{"formula": "Ni3Pd4Cu", "sg": "P4mm", "xc": "r²SCAN", "volume of the unit cell [Å³]": 103.8, "number of atoms in the cell": 8}
{"formula": "HfMoGe", "sg": "Pnma", "xc": "PBEsol", "volume of the unit cell [Å³]": 201.0, "number of formula units Z": 4}